DFT results

r²SCAN gives CaPdO3 [Imma] a mean electron mass of 1.40 electron masses. r²SCAN+rVV10 gives CsInP2S7 [C2] a mean electron mass of 1.80 electron masses. r²SCAN gives Hf2NiPdSn2 [Pm] a mean electron mass of 0.60 electron masses. GGA-PBEsol gives Ca3HgZn2Te6 [P3m1] a mean electron mass of 0.10 electron masses. HISS predicts that Ga7P2As5 [R3m] has a mean electron mass of 0.13 electron masses. r²SCAN+D3(BJ) predicts that Zr2Br3ClI4 [P1] (remark: doubtful) has a mean electron mass of 2.47 electron masses. r²SCAN predicts that CdIrTeO6 [P-31c] has a mean electron mass of 2.60 electron masses. PBEsol+D3 predicts that K2LiInCl6 [P-3m1] has a mean electron mass of 0.57 electron masses. r²SCAN+U gives Li2MnIrO6 [C2] a mean electron mass of 12.00 electron masses. r²SCAN predicts that Ba3Te2O9 [R-3m] has a mean electron mass of 0.30 electron masses. r²SCAN+rVV10 gives Cs2CaPaSe4 [P2/m] a mean electron mass of 1.30 electron masses. LDA+U predicts that TiP2O6F2 [P-3] (remark: doubtful) has a mean electron mass of 1.86 electron masses. r²SCAN+rVV10 predicts that Rb2PuCl6 [P6_3mc] has a mean electron mass of 37.00 electron masses. GGA-PBEsol predicts that Zn4Cd2Te5Se [Cm] has a mean electron mass of 0.08 electron masses. r²SCAN+rVV10 gives TaTeBr9 [P2_1/m] a mean electron mass of 2.00 electron masses. GGA-PBEsol predicts that Ba2BiTaO6 [Pmm2] (-3% uniaxial strain along [010], other dimensions held) (remark: doubtful) has a mean electron mass of 1.23 electron masses. r²SCAN predicts that Na2DyYS4 [P2/m] has a mean electron mass of 0.57 electron masses. r²SCAN gives GdPuO4 [I4_1/amd] a mean electron mass of 3.50 electron masses. r²SCAN gives Cd4B6O13 [I-43m] a mean electron mass of 0.58 electron masses. r²SCAN predicts that Na2NbVS4 [P-6m2] (remark: doubtful: the gap is so narrow that the bands may be inverted) has a mean electron mass of 0.85 electron masses. r²SCAN predicts that Li2PbNpSe4 [P2/m] has a mean electron mass of 10.00 electron masses. r²SCAN-L predicts that KLiTlSb [R3m] has a mean electron mass of 0.30 electron masses. GGA-PBEsol gives Na2SrCdCl6 [Fm-3m] a mean electron mass of 0.43 electron masses. r²SCAN gives Nb2FeRuAs2 [Pm] a mean electron mass of 0.33 electron masses. r²SCAN predicts that MgCu2SiSSe3 [Cm] (+1.6% biaxial strain in the (001) plane, other dimensions held) has a mean electron mass of 0.18 electron masses. GGA-PBEsol gives MgTiO3 [P4mm] (remark: doubtful) a mean electron mass of 0.96 electron masses. r²SCAN+U+rVV10 gives Na6NiBr6Cl2 [Fm-3m] a mean electron mass of 5.50 electron masses. SCAN+rVV10 gives CsHF2 [R-3m] a mean electron mass of 0.57 electron masses. r²SCAN predicts that Ba7H12I2 [P-6] has a mean electron mass of 1.40 electron masses. LDA (VWN) predicts that HgGaCl [P3m1] has a mean electron mass of 0.33 electron masses. r²SCAN+rVV10 gives CoN2F2 [P-3m1] a mean electron mass of 31.00 electron masses. r²SCAN+rVV10 predicts that SbXeF7 [P2_1/c] has a mean electron mass of 2.60 electron masses.